tetragonal AlTiOs2 (No. 123) by Meep, on r²SCAN => wire-grid ER (365 nm) 49.0 dB, transmittance of the wire-grid polarizer at 365 nm 58 %